Computed values

Crystal	Symmetry	Theory	Remark	Result
ZrTiCo2Bi2	P-4m2	DFT (PBEsol)	-	conventional cell volume 110.8 Å³; number of formula units Z 1; volume per atom 18.47 Å³
MnFeAs	P-62m	PET-OMat-S (machine-learned potential)	-	conventional cell volume (9 atoms) 118.0 Å³
PdPtGe	I-4m2	DFT (PBEsol)	-	unit-cell volume 97.49 Å³; number of formula units Z 2; volume per atom 16.25 Å³
SbScS2Te	Cm	rVV10	-	cell volume (20 atoms) 531.1 Å³
ThPt3	Pm-3m	DFT (r2SCAN)	-	volume of the conventional unit cell (4 atoms) 75.00 Å³; volume per atom 18.75 Å³
AuBiOSe	Cmme	DFT (PBEsol)	-	unit cell volume (Z = 4) 306.0 Å³
Tb3MoB7	Cmcm	DFT (r2SCAN)	-	cell volume 531.5 Å³; number of atoms in the cell 44
Sr8Rh5	Pm-3m	DFT (r2SCAN)	-	cell volume 381.4 Å³; number of atoms in the cell 13
Pr5Ru2O12	C2/m	DFT (r2SCAN)	-	cell volume V (38 atoms) 566.6 Å³
Ba2MnIF5	P21/m	DFT (r2SCAN)	-	unit-cell volume (Z = 2) 365.6 Å³
pyrite-type nickel disulfide	-	PET-OMATPES (a learned potential that was trained on r²SCAN), at its own relaxed structure and not DFT's	-	unit-cell volume 184.6 Å³; number of atoms in the cell 12
Sc6CuP2	P-62m	N12	doubtful	unit cell volume 162.2 Å³; number of atoms in the cell 9
Pd3Pt4Sb	I4/mmm	DFT (r2SCAN)	-	conventional cell volume 251.4 Å³; number of formula units Z 2
Sn3Ge3Si2	Pmm2	DFT (PBEsol)	-	cell volume V 210.1 Å³; number of formula units Z 1
Cu8SnGe	P422	hybrid DFT (HSE06)	-	unit cell volume 145.2 Å³; number of atoms in the cell 10
ZrPt3	R-3m	MS2	-	unit cell volume (hexagonal axes) 765.6 Å³; number of atoms in the cell 48
LiAg2US4	P2/m	DFT (r2SCAN)	-	conventional cell volume (8 atoms) 158.9 Å³
CaBiS3	C2/m	DFT-LDA	-	unit cell volume 517.1 Å³; number of atoms in the cell 20; volume per atom 25.85 Å³
Na2Li2SrP2	R-3m	MACE-MPA-0 (machine-learned potential)	-	conventional cell volume (hexagonal axes) 442.4 Å³; number of formula units Z 3
RbZn4As3	P4/mmm	DFT-LDA	-	volume of the unit cell (8 atoms) 167.4 Å³; volume per atom 20.93 Å³
TiAg3S4	P-43m	MACE-MPA-0 (machine-learned potential)	-	unit cell volume (Z = 1) 225.3 Å³
Sr3H5At	Cmcm	DFT (r2SCAN)	-	volume of the unit cell (Z = 4) 670.0 Å³
Mg3CdF8	Amm2	DFT (PBE)	-	unit cell volume 611.4 Å³; number of atoms in the cell 48; volume per atom 12.74 Å³
terbium manganite	Pnma	r²SCAN+U	-	unit cell volume (Z = 4) 228.8 Å³